ordered Zr0.75Ti0.25N(01-18) surface (R-3m); RPBE (remark: on (01−18), O next to Zr, H to N); dissociative chemisorption energy of H2O with fragments on neighbouring sites at the RPBE level: -0.66 eV